{"formula": "L10 TiAl", "case": "[001] axis strained uniaxially by -0.5%", "xc": "DFT (LDA)", "mean density of states in a window of roughly ±0.2 eV centred on EF [states/eV per atom]": 0.909, "average Fermi velocity [10⁵ m/s]": 3.671, "E_strain [meV atom⁻¹]": 0.177, "uniaxial stress (tension positive) [GPa]": -0.541}
{"formula": "Ti2NbRuN4", "sg": "P-6m2", "xc": "WC", "mean density of states in a window of roughly ±0.2 eV centred on EF [states/eV per atom]": 0.491}